{"formula": "Bi3InO7", "sg": "C2221", "xc": "r2SCAN meta-GGA", "cell volume (Z = 4) [Å³]": 636.7}
{"formula": "B5P4Sb", "sg": "Imm2, no. 44", "xc": "PET-MAD-S 1.6 (machine-learned potential)", "cell volume (Z = 2) [Å³]": 255.2, "volume per atom [Å³]": 12.76}
{"formula": "Ag2MgSiS4", "sg": "I-42m, no. 121", "xc": "r2SCAN meta-GGA", "cell volume (16 atoms) [Å³]": 346.7, "volume per atom [Å³]": 21.67}
{"formula": "C3H5F5NNb", "sg": "Pna21, no. 33", "xc": "PET-MAD-S 1.6+D3(BJ) (machine-learned potential)", "cell volume [Å³]": 775.3, "number of formula units Z": 4}